Q: What does r²SCAN give for the (114) surface of nickel scandium nitride NiSc6N4 (I4/mmm, No. 139) (spin-unpolarized)?
A: The work function is 2.66 eV.